Computed values

Nb2Co3Sn2 (space group R3m) by BEEF-vdW (remark: doubtful: it includes the strain energy of another functional's geometry) => ΔHf -0.12 eV per atom